Within r²SCAN, 197Au Mössbauer spectroscopy of L21 TmAu2In is found to have a quadrupole splitting ΔEQ of Au of 0.00 mm/s.